Simulation summary

crystal; symmetry; case; functional; remark; result
Ca₂MgBiN; #123; -; r2SCAN meta-GGA; -; incompressibility 64 GPa
thulium hafnate (Tm₂Hf₂O₇); #1; (11̄0) slab; HSE06, as a correction to r2SCAN; "a learned potential puts a cut that couldn't be used 0.25 J/m² lower; 4f levels left out"; "depth of the HSE06 conduction band minimum below the vacuum level 0.54 eV; surface ionization energy I from DFT-HSE06 6.57 eV"
strontium thioaluminate (SrAl₂S₄); #97; -; r2SCAN+SOC; -; theoretical minimum vertical band gap 4.425 eV
amorphous La62Hf38 oxynitride with 10% N; -; -; r2SCAN+rVV10; a learned potential made the glass; mass per unit volume 7.36 g/cm^3
La4Y5; I4/mmm; -; r2SCAN meta-GGA; -; "minimum Y–Y interatomic distance 3.55 Å; minimum La–La interatomic distance 3.61 Å; nearest-neighbour La–Y distance 3.68 Å"
TiSi₂(001) (Fddd)/rhombohedral FeBO₃(0001) stack; -; -; r2SCAN+rVV10; -; "d_min (film–substrate) 1.79 Å; interface dipole Δ -2.46 eV"
silicon zirconium boron oxynitride glass (Si₀.₇Zr₀.₂₁B₀.₀₉O₁.₅₂₁N₀.₂₉); -; -; r2SCAN+rVV10; a learned potential made the glass; "minimum thermal conductivity at 300 K (Cahill-Pohl model) 1.1 W/m·K; Cahill-Pohl minimum thermal conductivity at high temperature 1.2 W/m·K; longitudinal speed of sound 5.82 km/s; transverse sound speed cT 3.40 km/s"
CePrBr₅; #11; -; r2SCAN+rVV10 shifted to the HSE06 gap; -; "refractive index at 589 nm in a direction 26° from the a axis 2.21; index of refraction along b at a wavelength of 589 nm 1.95; refractive index at 27° from [001] at a wavelength of 589 nm 2.13"
NiTi₂NbN₅; #8; -; r2SCAN meta-GGA; -; "theoretical density 5.41 g/cm^3; E_hull (compound itself excluded from the hull) 106 meV per atom; cohesion energy 6.03 eV/atom"
TiAuSi; #62; -; r2SCAN meta-GGA; -; "imaginary part of the interband dielectric function at 3 eV 14; imaginary part of the interband dielectric function at 5 eV 11"
tetragonal InGaP₂(112) [zincblende (110)]/orthorhombic AlGaN₂(100) [wurtzite (11-20)] stack; -; -; r2SCAN+rVV10; -; "interface separation energy 1.29 J m⁻²; d_min (film–substrate) 1.80 Å; interface dipole Δ 0.15 eV"
BaCuInSn₂; #44; -; r2SCAN meta-GGA; -; "spectral width of the hyperbolic regime 0.00 eV; interband ε2 averaged over 800–2500 nm 31"
CePdSn; #62; -; r2SCAN meta-GGA; -; (ρλ)_max (worst transport axis) 31.7 ×10⁻¹⁶ Ω m²
Ta₂MoOs; #225; (211) slab; r2SCAN meta-GGA; -; vacuum work function 4.0 eV
C49 HfSi2; Cmcm; at 600 K; r2SCAN meta-GGA; -; "κ-weighted median phonon group velocity for transport along the most conductive direction 2.4 km/s; median lifetime of heat-carrying phonons along the direction of highest thermal conductivity 8.0 ps"
potassium hydrogen oxalate (KHC₂O₄); #14; (102̄) slab, K termination above HCO₃; r2SCAN+rVV10; -; theoretical band gap at the surface 3.19 eV
RbAg₃S₂; #12; -; r2SCAN meta-GGA; -; theoretical lowest direct bandgap 0.66 eV
Bi2Al4O9; Pbam; -; r2SCAN meta-GGA; -; "Pugh's ratio B/G 1.55; longitudinal speed of sound 6.05 km/s; shear wave velocity 3.56 km/s; vm 3.95 km/s; θD 514 K; κ_min 1.4 W/m·K"
BaCa₂Si₂; #11; -; r2SCAN meta-GGA; -; formation energy per atom -0.5 eV/atom
Ta3Ga; I-4; -; r2SCAN meta-GGA; -; N(EF) with SOC 0.72 per eV per atom
Ba₂RhIr; #160; -; r2SCAN+rVV10; -; theoretical density 6.68 g/cm^3
InGe; #123; -; HSE06 hybrid DFT; -; "density of electronic states g(E) within roughly 0.2 eV on either side of the Fermi level 0.424 states/eV per atom; ⟨vF⟩ 13.38 10⁵ m/s"
tetragonal MoSi₂(001)/defect chalcopyrite ZnIn₂Se₄(100); -; -; r2SCAN+rVV10 with HSE06 band edges; this method failed a lab check: a barrier's change between two metals on one substrate; "n-type barrier height 0.35 eV; p-type barrier height 1.47 eV"
Np₂O₂Br₅; #12; -; r2SCAN+U; -; "Np 6d partial density of states at the Fermi level per eV per Np atom 0.023; Np 5f partial density of states at the Fermi level per eV per Np atom 0.40; O 2p partial density of states at the Fermi level per eV per O atom 0.066; Br 4p partial density of states at the Fermi level per eV per Br atom 0.13"